DFT results

[r²SCAN] Hf2N2Te [P-3m1]: density = 10.41 g/cm3, atomization energy per atom = 6.54 eV atom⁻¹, D(EF) = 0.10 per eV per atom